Calculated properties

Formula & Symmetry & System & Theory & Remark & Result \\
\hline
stannite-type Cu₂HgSnTe₄ & - & +2.25% biaxial (001) strain at constant perpendicular cell length & PET-MAD-S 1.6 (machine-learned potential) & - & lowest optical phonon frequency at Γ (imaginary shown as negative) 42.84 cm⁻¹ \\
barium hexafluoridoplatinate(IV) (BaPtF$_{6}$) & R-3m & - & r2SCAN meta-GGA & has imaginary modes; without LO-TO splitting & top zone-centre optical mode 605 cm⁻¹ \\
Sr$_{2}$MnSbO$_{6}$ & I4/m & - & r2SCAN+U & - & magnetic moment at the Mn site 3.34 μ_B \\
Hg-1201 (Ba$_{2}$CuHgO$_{4}$) & P4/mmm & at 300 K & r2SCAN meta-GGA & - & single-grain lattice thermal conductivity κ$_{l}$ (a axis, 100 nm grain) 3.0 W/m-K; lattice thermal conductivity κ$_{L}$ of an individual 100 nm crystallite along the b axis 3.0 W/m-K; κ$_{L}$ along c in a single 100 nm grain 1.5 W/m-K \\